DFT results

r²SCAN run on Ge1 Ni5 (#67) finished: DOS at EF = 0.95 per eV per atom
GGA-PBEsol run on sodium iodate (NaIO₃) (#160) finished: static εr = 9.2
HSE06 run on Ag1 Cl7 Rb2 (#12) finished: calculated energy gap = 1.59 eV
r²SCAN run on Au1 Pd8 Y3 (#160) finished: unscreened free-electron (Drude) plasma energy = 3.17 eV, unscreened plasma energy (minimum over polarisation directions) = 2.87 eV, ħω of the lowest plasmon = 9.36 eV, opaque-surface solar absorptance α_sol = 41 %, light transmittance τv of a 10 nm layer = 21 %, energy width ΔE of the hyperbolic window = 0.00 eV